Task: estimate the the study of doping limits (r2SCAN, against HSE06's band edges) result for Lu2O3 (space group Ia-3).
Answer: n-type doping limit below the conduction-band bottom -0.25 eV and p-type doping limit above the valence-band top 0.39 eV

Task: estimate the the study of doping limits (r2SCAN, against HSE06's band edges) result for InMg2AgS4 (space group Cm, #8).
Answer: n-type doping limit below the conduction-band bottom 0.24 eV, p-type doping limit above the valence-band top 0.44 eV and higher doping limit 0.44 eV